## Cu2CdSnS2Se2 (space group Fmm2), substitutional P on the Se site (P_Se), on 1 of 8 sublattice sites
r²SCAN+SOC results
remark: doubtful: it includes the strain energy of another functional's geometry
substitution energy: 1.00 eV

## Na2SrPbBr6 (space group R3), on the lattice of Na2SrPbCl6
r²SCAN results
static dielectric constant: 7.2

## Zr2V3Fe (space group P63/mmc)
r²SCAN + spin-orbit coupling results
orbital moments (spins along c, Zr): 0.000 μB
orbital moments (spins along c, V): -0.013 μB
orbital moments (spins along a, Zr): -0.003 μB

## C10H10BrNO3S (space group P-1)
r²SCAN+rVV10 results
field gradient Vzz (N): -10.7 ×10²¹ V/m²
field gradient's asymmetry (N): 0.14
quadrupole coupling size (N): 5.29 MHz
highest NQR line (N): 4.15 MHz
field gradient Vzz (S): 5.16 ×10²¹ V/m²
field gradient's asymmetry (S): 0.11

## Ir5Al (space group Cmmm)
r²SCAN results
resistivity times mean free path along worst axis: 16.0 ×10⁻¹⁶ Ω m²

## VPS3 (space group C2/m), double counting: following, kelvin: 600
r²SCAN+DMFT at 600 K results
magnetic ions' share of the states at the poorer edge of the gap by DMFT, taken as 0 if there is no gap or a wide band sets it: 56 %

## Ga3Al3P2Sb4 (space group P3m1)
GGA-PBEsol results
elastic constant C44: 25.78 GPa
Poisson's ratio (Hill average): 0.273
Vickers hardness (empirical estimate): 4.725 GPa
longitudinal speed of sound in a polycrystal: 4.731 km/s
transverse speed of sound in a polycrystal: 2.644 km/s
elastic Debye temperature: 296.0 K

## Sr3Te2Se (space group P-3m1), 300 K
r²SCAN+rVV10 results
cubic forces at classical thermal displacements percent of harmonic: 20
four phonon percent of heat carrying phonons scattering: 14
tunnelling percent of conductivity: 2

## CaZr2TeO8 (space group Cmmm), (001) biaxial strain, ε = +3%
HSE results
calculated smallest direct gap: 4.073 eV
energy relative to the unstrained cell: 22.31 meV/atom
mean in-plane stress, positive in tension: 8.983 GPa

## Fr2NaRh3F12 (space group R-3m)
r²SCAN results
electron mass (in the ab plane): 3.1 m_e

## Cs3TaS2Se2 (space group Fmm2)
LDA results
calculated band gap: 2.38 eV

## Cs4LaPm3Se8 (space group R-3m)
r²SCAN+rVV10 results
energy above hull: 2 meV/atom
density: 5.27 g/cm³

## Ba2RuAuN (space group P4/mmm)
r²SCAN+rVV10 results
field gradient Vzz (Ba): -21.8 ×10²¹ V/m²
field gradient's asymmetry (Ba): 0.10
quadrupole coupling size (Ba): 124 MHz
highest NQR line (Ba): 62.3 MHz
field gradient Vzz (Ru): -27.2 ×10²¹ V/m²
field gradient's asymmetry (Ru): 0.00

## stannite Ag2CdSnS4, Sn on the Cd site (Sn_Cd)
r²SCAN+rVV10 with HSE06 band edges results
remark: further charges may be stable
zero phonon line (electron capture at charge +2): 0.68 eV
relaxation energy (electron capture at charge +2): 0.41 eV
mean phonon energy (electron capture at charge +2): 26 meV
lower bound on the Huang Rhys factor (electron capture at charge +2): 15.6
classical barrier to nonradiative capture (electron capture at charge +2): 0.04 eV

## BaMn2Bi2 (space group I4/mmm), (103) surface, ending in Mn over Bi
r²SCAN+rVV10 results
surface energy: 0.58 J/m²

## Ni2Pt5Si (space group Pbam)
r²SCAN results
states at the Fermi level per eV per atom of its element (Ni 3d): 0.79
states at the Fermi level per eV per atom of its element (Pt 5d): 0.29
states at the Fermi level per eV per atom of its element (Si 3p): 0.13